Simulation summary

Ba2Mn2SnAs4 (space group #6) / r2SCAN meta-GGA / magnetic moment: 0.04 μB per formula unit
DyRh3C (space group #221) / r2SCAN meta-GGA (remark: 4f moments left out) / total magnetic moment: 0.00 μB/formula unit
CoFeAs (space group #129) / DFT (PBEsol) / magnetic moment: 2.04 μB/formula unit
Ag2MgO2 (space group #166) / r2SCAN meta-GGA (remark: the magnetic order is undecided) / magnetic moment: 0.17 μB/formula unit
NaScTe2 (space group #166) / r2SCAN+rVV10 / total magnetic moment: 0.00 μB/formula unit
Sn2CoZnS4 (space group #123) / DFT (PBEsol) (remark: doubtful; another spin order may be lower) / net moment: 1.70 μB/formula unit
Cu4MnHgGe2Te8 (space group #38) / r2SCAN meta-GGA (remark: another spin order may be lower) / net moment per formula unit: 4.98 μB
L21 Co2FeAl / PBEsol+SOC / total magnetic moment: 4.94 μB per formula unit
C14 YOs2 / r2SCAN0 / magnetic moment per formula unit: 0.4 μB
Ta8Mn7In5 (space group #115) / r2SCAN meta-GGA / magnetic moment: 0.00 μB/formula unit
Nd6GeV5O24 (space group Imm2) / r2SCAN meta-GGA (remark: 4f moments left out; the magnetic order is undecided) / net magnetic moment per formula unit: 1.00 μB
ScIn2N3 (space group Cm) / r2SCAN meta-GGA / net magnetic moment: 0.00 μB/formula unit
V2FeGa (space group #216) / r2SCAN meta-GGA / magnetic moment per formula unit: 2.95 μB
BaFeV2O7 (space group Pmn21) / r2SCAN meta-GGA (remark: another spin order may be lower) / magnetic moment per formula unit: 6.01 μB
Rb2BaSnTe4 (space group #14) / r2SCANh / magnetic moment per formula unit: 0.00 μB
Pd5AlI2 (space group #139) / r2SCAN meta-GGA / total magnetic moment per formula unit: 0.00 μB
NiCo2Pd (space group P4mm) / vdW-DF-cx (remark: another spin order may be lower) / total spin moment per formula unit: 4.33 μB
DySI (space group #59) / rev-vdW-DF2 (remark: 4f moments left out) / net moment: 0.00 μB per formula unit
Zn3TeO6 (space group R3) / r2SCANh / net magnetic moment: 0.00 μB/formula unit
Ra2BaI3F3 (space group #67) / r2SCAN meta-GGA / magnetic moment: 0.00 μB per formula unit
Na4La2(CO3)5 (space group #36) / HSE06 hybrid DFT / net magnetic moment: 0.00 μB per formula unit
HfTi5In7 (space group #44) / r2SCAN meta-GGA / net moment: 4.21 μB/formula unit
RaTeI (space group #14) / r2SCAN+rVV10 / total magnetic moment: 0.00 μB per formula unit
BaMnFe3O7 (space group #9) / HSE06 hybrid DFT / net moment: 0.00 μB/formula unit
Rb3Ce2PaTe6 (space group #12) / r2SCAN+rVV10 / total spin moment per formula unit: 4.00 μB
Cu4Co2SiGeO10 (space group #8) / r2SCAN meta-GGA (remark: doubtful; another spin order may be lower) / net moment per formula unit: 10.00 μB
MnS2 (space group #166) / rev-vdW-DF2+SOC (remark: other calculations of this phase find no net moment) / magnetic moment: 2.94 μB/formula unit
SrCd4Al (space group #65) / DFT (PBEsol) / net magnetic moment: 0.00 μB/formula unit
SrPb(BO3)2 (space group #148) / r2SCAN+rVV10 / total magnetic moment: 0.00 μB per formula unit
Ta24W7Bi (space group #225) / r2SCAN meta-GGA / magnetic moment per formula unit: 0.00 μB
CdMnSe2 (space group #160) / PW91 (remark: another spin order may be lower) / total magnetic moment: 5.0 μB per formula unit
Co7MnAu8O16 (space group #12) / r2SCAN+U (remark: the magnetic order is undecided) / magnetic moment: 4.00 μB/formula unit